Li2Tl3AgIn6Se12 (I-4) by r2SCAN+rVV10 => cell volume V 1352 Å³, number of atoms in the cell 48
InAlP2 (F-43m, no. 216) by GFN1-xTB (tight binding) => cell volume V 1524 Å³, number of formula units Z 16, volume per atom 23.81 Å³
Ti3Pt (Pm-3n, no. 223) by optB86b-vdW => cell volume V (8 atoms) 125.5 Å³
KAgO2 (P2/m, no. 10) by vdW-DF-C09 => cell volume V (4 atoms) 62.12 Å³, volume per atom 15.53 Å³